Simulation summary

[PET-OMat-S+D3(BJ) (machine-learned potential)] SbH [P2_1/m]: cell volume = 78.32 Å³, number of formula units Z = 2
[r2SCAN+D4] GeNb9O9Cl20F [P1]: conventional cell volume = 844.0 Å³, number of formula units Z = 1
[DFT (PBEsol)] ZnAgPtPd [I4/mmm]: cell volume = 235.6 Å³, number of atoms in the cell = 16
[DFT (PBEsol)] In2CuLiTe4 [I-4]: unit cell volume = 493.1 Å³, number of atoms in the cell = 16